First-principles data

According to r2SCAN+U+rVV10, monoclinic V2Br3Cl in C2/m, monoclinic has a magnetic moment of 0.00 μB/formula unit. According to r2SCAN+rVV10, tetragonal BaCu5AgP2 in P4/mmm, tetragonal has a net moment of 0.00 μB/formula unit. According to HSE06+D3, orthorhombic gallium oxybromide (GaOBr) in Pca2_1, orthorhombic has a total magnetic moment of 0.00 μB/formula unit. At the r2SCAN meta-GGA level, monoclinic strontium mononitride (SrN) in C2/m, monoclinic shows a total magnetic moment of 0.00 μB/formula unit. According to r2SCAN+U, MnCrO3 in P-1 has a M_tot per f.u. of 0.00 Bohr magnetons. According to DFT (PBEsol), tetragonal LiMnBi2 in P4/nmm, tetragonal (remark: not the ground state) has a magnetic moment per formula unit of 3.33 μB. According to rev-vdW-DF2, RbI in I4/m has a magnetic moment per formula unit of 0.00 μB. At the BEEF-vdW level, Ru5CoAl4 in P4/mmm (remark: another spin order may be lower) shows a magnetic moment per formula unit of 2.74 μB. At the r2SCAN meta-GGA level, LaNiIrAs2 in P4/nmm shows a magnetic moment of 0.00 μB/formula unit. At the DFT (PBE) level, Na13Zn4As3 in P3m1 shows a net magnetic moment of 0.00 μB per formula unit. At the DFT (PBEsol) level, tetragonal Ti4CoCu8Al3 in P4/mmm, tetragonal (remark: another spin order may be lower) shows a magnetic moment of 3.48 μB per formula unit. At the r2SCAN+U level, CsMnCl3·2H2O in Pcca shows a total spin moment of 0.00 μB/formula unit. At the r2SCAN+U level, tetragonal Cs11LiMn4O16 in I-42m, tetragonal shows a magnetic moment of 0.00 μB per formula unit. According to r2SCAN meta-GGA, SrCu2S2 in P-3m1 has a net magnetisation of 0.00 μB per formula unit. At the r2SCAN+U level, triclinic potassium manganese phosphate (KMnPO4) in P-1, triclinic shows a magnetic moment of 0.00 μB/formula unit. According to r2SCAN meta-GGA, trigonal CdZn3S4 in P3m1, trigonal has a total magnetic moment of 0.00 μB per formula unit. According to r2SCAN meta-GGA, Mo2N in P63/mmc has a net magnetic moment of 0.00 μB/formula unit. According to r2SCAN meta-GGA, orthorhombic CrTi2N3 in Immm, orthorhombic (remark: the magnetic order is undecided) has a total spin moment of 2.00 μB per formula unit. At the DFT (PBEsol) level, monoclinic LiSc(CN2)2 in C2/m, monoclinic shows a net moment per formula unit of 0.00 μB. According to HSE06 hybrid DFT, VO2 in P-1 (remark: the magnetic order is undecided) has a net moment per formula unit of 1.00 μB. According to r2SCAN+rVV10, tetragonal ScVGe in I4/mmm, tetragonal has a M_tot per f.u. of 0.00 Bohr magnetons. According to r2SCAN meta-GGA, trigonal Zr3TiPb2N2 in P3m1, trigonal has a total spin moment of 0.00 μB/formula unit. According to r2SCAN meta-GGA, NaCaAl(PO4)(OH)F2 in P21/m has a total spin moment of 0.00 μB/formula unit. At the r2SCAN meta-GGA level, orthorhombic HfTi2VS8 in Pmmm, orthorhombic (remark: another spin order may be lower) shows a total spin moment per formula unit of 1.02 μB. At the r2SCAN+rVV10 level, monoclinic Sr2CaSnS4 in P2/m, monoclinic shows a net moment of 0.00 μB/formula unit. According to r2SCAN meta-GGA, Li4Ti3Cl8 in R3m has a magnetic moment of 0.00 μB per formula unit. According to r2SCAN meta-GGA, tetragonal MgSn in P4/mmm, tetragonal has a magnetic moment per formula unit of 0.00 μB. According to DFT (PBE), cubic MoNiSi in F-43m, cubic (remark: another spin order may be lower) has a magnetic moment per formula unit of 1.58 μB. According to r2SCAN+rVV10, Cs2S5 in P212121 has a net magnetic moment of 0.00 μB/formula unit. At the r2SCAN meta-GGA level, tetragonal Y3MgZn2 in P4/mmm, tetragonal shows a M_tot per f.u. of 0.2 Bohr magnetons. At the r2SCAN+rVV10 level, LiAcBi in P4/nmm shows a net moment per formula unit of 0.00 μB. According to r2SCAN+U, Pb(VO)2(PO4)2 in P21/c has a net magnetisation of 0.00 μB per formula unit.